First-principles data

In₂MoO₅ (space group Immm, no. 71) | r2SCAN+U | net magnetisation 0.00 μB per formula unit
HfMoFeCo₃Al₂ (space group Pmm2, no. 25) | DFT (r2SCAN) | net magnetisation 0.00 μB per formula unit
Ta₃₆InSi₁₇C₁₈ (space group P6̄m2, no. 187) | DFT (r2SCAN) | net magnetisation 0.00 μB per formula unit
Co7GeSi6 (space group P4/mmm) | DFT (PBEsol) (remark: another spin order may be lower) | net magnetisation 3.37 μB per formula unit
Ni₂GaSi₃ (space group P4̄m2, no. 115) | DFT (r2SCAN) | net magnetisation 0.00 μB per formula unit
Rb2VO3 (space group Cmce) | r2SCAN+U | net magnetisation 0.00 μB per formula unit
Gd₂Zn₂Cu (space group C2/m, no. 12) | DFT (r2SCAN) (remark: doubtful: it relaxed to a cell whose proportions differ from the given one's by over 8%; another spin order may be lower) | net magnetisation 16.25 μB per formula unit
LaYFe₂O₆ (space group P4/mmm, no. 123) | hybrid DFT (HSE06) (remark: another spin order may be lower) | net magnetisation 10.0 μB per formula unit
L12-ordered Ni₃Co | LAK | net magnetisation 4.38 μB per formula unit
SrCa2Zn (space group Pnma) | DFT (r2SCAN) | net magnetisation 0.00 μB per formula unit
Pt2B (space group Pnnm) | DFT (r2SCAN) | net magnetisation 0.00 μB per formula unit
ZnCrO₄ (space group Cmcm, no. 63) | r2SCAN+rVV10 | net magnetisation 0.00 μB per formula unit
CsRbGe₂Br₆ (space group Fm3̄m, no. 225) | HSEsol | net magnetisation 0.00 μB per formula unit
LaCu₂O₄ (space group C2/c, no. 15) | DFT (PBE) | net magnetisation 0.00 μB per formula unit
TaW₂ (space group I4/mmm, no. 139) | DFT (PBEsol) | net magnetisation 0.00 μB per formula unit
NbBeBO (space group Cm, no. 8) | DFT (PBE) | net magnetisation 0.00 μB per formula unit
Mn₅Ge₃ (space group I4/mcm, no. 140) | DFT (PBEsol) (remark: other calculations of this phase find no net moment) | net magnetisation 9.91 μB per formula unit
Y₂Ru₂In (space group P4/mbm, no. 127) | DFT (r2SCAN) | net magnetisation 0.00 μB per formula unit
Ta2O5 (space group I41/amd) | DFT (r2SCAN) | net magnetisation 0.00 μB per formula unit
MoMn₄Ir (space group F4̄3m, no. 216) | DFT (r2SCAN) | net magnetisation 0.00 μB per formula unit
TaWCoTl (space group I4/mmm, no. 139) | DFT (r2SCAN) | net magnetisation 0.00 μB per formula unit
Sr₅Cr₅O₁₄ (space group R3̄m, no. 166) | r2SCAN+U | net magnetisation 0.00 μB per formula unit
Ni3In2Sb (space group P6/mmm) | DFT (r2SCAN) | net magnetisation 0.00 μB per formula unit
TaCrN₂ (space group P3̄m1, no. 164) | DFT (r2SCAN) (remark: another spin order may be lower) | net magnetisation 2.96 μB per formula unit